[SevenNet-0 (machine-learned potential)] InAu3O2 (R-3m, rhombohedral) (remark: doubtful: it relaxed to a cell whose proportions differ from the given one's by over 8%): volume of the conventional unit cell (hexagonal axes) = 351.3 Å³, number of formula units Z = 3
[DFT (r2SCAN)] RaNiCl6 (R-3m): unit cell volume (hexagonal axes, 24 atoms) = 602.8 Å³, volume per atom = 25.12 Å³
[rev-vdW-DF2] CO2 (P4_2/mnm, tetragonal): volume of the unit cell = 85.43 Å³, number of formula units Z = 2
[PET-OMat-S (machine-learned potential)] Nb2Ni5Al (Pmmm) (remark: doubtful: it relaxed to a cell whose proportions differ from the given one's by over 8%): cell volume (8 atoms) = 104.5 Å³